DFT results

Compound & Space group & Functional & Conduction-band effective mass [m₀] \\
\hline
Cs₃Tb₂YSe₆ & C2/m & r2SCAN+rVV10 & 0.47 \\
CaY₂PtO₆ & P2₁/c & r2SCAN & 2.90 \\
Na₄Be(NH₂)₆ & Fdd2 & r2SCAN & 0.49 \\
BiInSn₂Te₅ & Cmc2₁ & r2SCAN+rVV10 & 0.35 \\
TaCoSi & F-43m & r2SCAN & 1.49 \\
AgMgGaTe₃ & Cm & r2SCAN+rVV10 & 0.21 \\
K3Dy3US8 & R-3m & r2SCAN+rVV10 & 11.00 \\
C22H24N2O6 & P-1 & r2SCAN+rVV10 & 5.70 \\
RbK₂CmV₂O₈ & P-3m1 & r2SCAN & 2.10 \\
Li4FeIrO6 & C2 & r2SCAN+U & 4.30 \\
Ca₂VO₃(AsO₄) & Cm & r2SCAN & 10.00 \\
MgBe₃Se₄ & P-43m & TASK & 0.40 \\